monoclinic Li3Y2BiSe6 (space group C2/m, #12) by r²SCAN => average Bader charge of Li 0.91 e, average Bader charge of Y 1.97 e, average Bader charge of Bi 1.20 e, average Bader charge of Se -1.31 e
monoclinic MnP2O6 (space group C2/c, #15) by r²SCAN+U and HSE06 => largest ωLO among the polar modes 1360 cm⁻¹
rock-salt AgF (space group Fm-3m) by r²SCAN => plasma energy ħω_p 0.48 eV, root-mean-square Fermi velocity 1.79 ×10⁵ m/s, resistivity–mean free path product (ρλ) 494 ×10⁻¹⁶ Ω m²
TaWS4 (space group Pmmn), sheet, 3 layers by r²SCAN+D3(BJ)+SOC => mean density of states in a window of roughly ±0.2 eV centred on EF 0.373 states/eV per atom
orthorhombic Ca4ZnAl3 (space group Pmm2, #25) by r²SCAN => spectral reflectance R(λ) at 450 nm 60 %, spectral reflectance R(λ) at 550 nm 57 %, spectral reflectance R(λ) at 633 nm 64 %, spectral reflectance R(λ) at 650 nm 65 %
tetragonal IrPt2Ni3Al6 (space group P4mm, #99), neutral V_Ni defect (next to 8 Al), supercell size: 48 atoms by r²SCAN+rVV10 => mean density of states in a window of roughly ±0.4 eV centred on EF 0.355 states/eV per atom
Ca4As2ClI (space group R-3m) by PBEsol => θD^el 263.5 K
tetragonal ordered ScGa0.5Al2.5 (space group P4/mmm, #123) by r²SCAN => ρ_calc 3.61 g/cm³, formation energy with respect to competing phases 0 meV atom⁻¹, cohesive energy 4.09 eV atom⁻¹, DOS(EF) 0.30 per eV per atom